First-principles data

The (110) surface of Au2AgZn in P4/mmm (8.5 Å film) was studied in HSE06 (remark: doubtful: it includes the strain energy of another functional's geometry), where its specific surface energy equals 0.89 J/m^2.

monoclinic LaZn3Si2 in No. 12 was studied in r2SCAN, where its stiffness coefficient c44 equals 22.7 GPa, its stiffness coefficient c55 equals 33.1 GPa, its stiffness coefficient c66 equals 26.8 GPa, its stiffness coefficient c15 equals -5.0 GPa, its stiffness coefficient c25 equals -12.0 GPa and its stiffness coefficient c35 equals -8.1 GPa.

a crystalline HfVN2 gate on a-ZrO2, with 2 interfacial O atoms per nm² was studied in r2SCAN with HSE06 band edges (remark: a learned potential made the glass; doubtful), where its Schottky barrier Φ_p equals 4.108 eV.

Within r2SCAN, orthorhombic MgCoCu in No. 74 is found to have a d ln M/d ln V of 1.04 and a bulk modulus under hydrostatic loading of 103 GPa.

Within r2SCAN, orthorhombic Y2CoPt in No. 26 is found to have a modulus of rigidity of 30.0 GPa, an E of 80.5 GPa, a Poisson's ratio ν of 0.34, a crystallographic density D_x of 8.23 g cm⁻³, a bulk modulus under hydrostatic loading of 83.2 GPa and a universal anisotropy index A^U of 0.27.

The (211) surface of Nb4Ga2C in Fd-3m was studied in r2SCAN, where its specific surface energy equals 2.30 J/m^2.

Within r2SCAN, orthorhombic La2CoC4 in No. 72 is found to have a bulk elastic modulus of 114 GPa.

Within r2SCAN with HSE06 band edges, Ga on Be's site in wurtzite BeSe in P63mc is found to have a number of unpaired electrons per defect of charge +1 of 0.00, a number of unpaired electrons per defect of charge 0 of 1 and a number of unpaired electrons per defect of charge -1 of 0.00.

cubic La4Rh7As6 in No. 229 was studied in r2SCAN, where its size of the As NMR quadrupolar coupling C_Q equals 61.2 MHz and its maximum arsenic nuclear quadrupole resonance (NQR) frequency equals 30.6 MHz.

Within r2SCAN, monoclinic Ni2PdZn8 in No. 12 is found to have a main component V_zz of the EFG tensor at Ni of 1.21 ×10²¹ V/m², a Ni-site field-gradient asymmetry parameter of 0.93, a size of the Ni NMR quadrupolar coupling C_Q of 4.76 MHz, a maximum nickel nuclear quadrupole resonance (NQR) frequency of 2.70 MHz, a main component V_zz of the EFG tensor at Pd of -2.16 ×10²¹ V/m² and a Pd-site field-gradient asymmetry parameter of 0.31.

PbGdAgS3 in C2/m was studied in r2SCAN, where its conduction-band density-of-states effective mass equals 0.35 m0, its effective density of states in the conduction band at 300 K equals 5.3e+18 cm^-3, its energy difference from the first conduction band to the next with the same spin equals 0.51 eV, its m_h* equals 0.78 m0, its m_dh* equals 1.7 m0 and its N_V (300 K) equals 5.5e+19 cm^-3.

Within r2SCAN, Ca2AgAu4Sn3 in P-4m2 is found to have an absorption cross section per unit volume of a small sphere in water from 400 to 700 nm of 21 μm²/μm³ and an absorption cross section per unit volume of a small sphere in water from 700 to 1350 nm of 6.8 μm²/μm³.

LaPd3S4 in Pm-3n was studied in PBEsol+DMFT at 600 K with a fixed double counting, where its share of the density of states projected onto magnetic ions at the poorer gap edge in dynamical mean-field theory (0 if there is no gap or a wide band sets it) equals 0.00 %.

Ta3Nb7 in C2/m was studied in r2SCAN, where its ρλ figure of merit along the worst transport axis equals 5.36 ×10⁻¹⁶ Ω m².

Within r2SCAN, trigonal GaSnAsO6 in No. 163 (T = 600 K) is found to have a median mean free path Λ of thermal energy carriers of 39 nm, a median phonon group velocity (heat-carrying modes) of 3.9 km/s and a median τ_ph (heat carriers) of 9.0 ps.

Sb-121 Moessbauer spectrometry of monoclinic La4GeSb in No. 11 was studied in r2SCAN, where its chemical isomer shift of antimony with respect to InSb equals 1.21 mm/s, its Sb quadrupole interaction eQV_zz equals -3.11 mm/s, its main component V_zz of the EFG tensor at Sb equals 7.10 ×10²¹ V/m² and its Sb-site field-gradient asymmetry parameter equals 0.80.

hexagonal WMoTeSe3 in No. 187 was studied in r2SCAN+rVV10, where its bulk elastic modulus equals 48 GPa.

Ag2NiAl4 in R-3m was studied in PBEsol, where its average volume per atom equals 15.7 Å³ per atom.

Within r2SCAN, cubic ScHfRhIr in No. 216 is found to have a DOS(E_F) (with SOC) of 0.62 per eV per atom and an atomisation energy per atom including spin-orbit effects of 6.47 eV/atom.

orthorhombic Ag2ZnGeS2Te2 in No. 42 was studied in PBEsol, where its computed bandgap energy equals 0.00 eV.

Within LDA, GaB2P3 in P3m1 (-1.6% biaxial strain in the (0001) plane) is found to have an average volume per atom of 13.7 Å³ per atom.

SmZn in Pm-3m was studied in r2SCAN, where its modulus of rigidity equals 28.0 GPa, its E equals 72.2 GPa, its crystallographic density D_x equals 7.56 g cm⁻³ and its bulk modulus under hydrostatic loading equals 56.6 GPa.

Within r2SCAN, rhombohedral Y4Ag2GaAl in No. 166 is found to have a formation enthalpy of -0.46 eV/atom.

HfPdAl2 in P4/mmm (on the lattice of HfPdGa2) was studied in N12 (remark: without LO-TO splitting), where its highest Γ-point phonon frequency equals 368 cm-1.

Within r2SCAN, monoclinic MgCdC3 in No. 10 (superlattice period 1 + 1) is found to have a formation enthalpy of 0.49 eV/atom.

Within r2SCAN, tetragonal MoMnPt6 in No. 123 is found to have a maximum local moment m_max of 4.22 μ_B, a magnetisation μ_0M of 0.55 T, a modulus of the electron spin polarization P(E_F) of 24 % and a min(E_non-FM) − E_FM of 11 meV per magnetic atom.

Within Boltzmann equation in r2SCAN+U, triclinic AuCrO4 in No. 2 (remark: without scattering by spins) is found to have a r2SCAN+U Boltzmann-transport phonon thermal conductivity anisotropy factor (highest/lowest direction) at T = 300 K of 2.47, a smallest principal value of the lattice thermal conductivity tensor at 300 K from the Boltzmann transport equation with r²SCAN+U of 6.11 W/(m·K), an average lattice thermal conductivity at 300 K from the Boltzmann transport equation with r2SCAN+U of 11.36 W/(m·K) and an average κ_lat (r2SCAN+U, 300 K, grain size 20 nm) of 3.61 W/(m·K).

Within r2SCAN+U, monoclinic Rb2FeP2O6 in No. 12 is found to have a formation enthalpy of -2.27 eV/atom.

Within HSE06 with spin–orbit coupling, Hg0.4375Cd0.5625S/Zn0.375Mg0.625Se on InP(001) is found to have a CBM of Zn0.375Mg0.625Se relative to Hg0.4375Cd0.5625S of 1.450 eV, a VBM of Hg0.4375Cd0.5625S relative to Zn0.375Mg0.625Se of 0.191 eV, a computed bandgap of Hg0.4375Cd0.5625S of 1.268 eV and a computed bandgap of Zn0.375Mg0.625Se of 2.909 eV.

Si0.06Sb0.23Te0.6S0.11 glass was studied in r2SCAN with HSE06's shift (remark: a learned potential made the glass; this method failed a lab check: Tauc gap, between like materials), where its computed Tauc-plot optical bandgap equals 0.850 eV.

Within HSE06, In substituting for Tl in Tl2TeCl2Br4 in C2/m (1 in 8) (remark: doubtful: it includes the strain energy of another functional's geometry) is found to have an energy of substitution of 0.52 eV.

Within r2SCAN+rVV10, trigonal Cs3BaPb2Cl9 in No. 164 is found to have an avg. Bader charge (Cs) of 0.90 e, an avg. Bader charge (Ba) of 1.59 e, an avg. Bader charge (Pb) of 1.32 e and an avg. Bader charge (Cl) of -0.77 e.